Simulation summary

tetragonal Ga₂SnBi₂ intermetallic [I4/mmm] by r²SCAN+rVV10, from the Fermi surface → average unscreened plasma frequency 7.65 eV
ScCl [R-3m] by r²SCAN, from the Fermi surface → average unscreened plasma frequency 1.22 eV
rhombohedral IrCu₃ intermetallic [R-3m] by r²SCAN, from the Fermi surface → average unscreened plasma frequency 6.61 eV
Cu7Ge [Pmn21] by r²SCAN, from the Fermi surface → average unscreened plasma frequency 5.51 eV
trigonal Ta₄CN [P-3m1] by r²SCAN, from the Fermi surface → average unscreened plasma frequency 5.49 eV
hexagonal Ti₅Sn₃ intermetallic [P6₃/mcm] by r²SCAN, from the Fermi surface → average unscreened plasma frequency 2.08 eV
orthorhombic NiGe [Pnma] by r²SCAN, from the Fermi surface → average unscreened plasma frequency 5.17 eV
trigonal zirconium nitride (Zr₁₆N₁₇) [P-3m1] by r²SCAN, from the Fermi surface → average unscreened plasma frequency 4.60 eV
cubic NaCaPt₄ intermetallic [F-43m] by r²SCAN, from the Fermi surface → average unscreened plasma frequency 4.41 eV
rhombohedral lithium molybdenum oxide (LiMo₂O₆) [R3] by r²SCAN+rVV10, from the Fermi surface → average unscreened plasma frequency 4.07 eV
monoclinic osmium digermanide (OsGe₂) [C2/m] by r²SCAN, from the Fermi surface → average unscreened plasma frequency 0.77 eV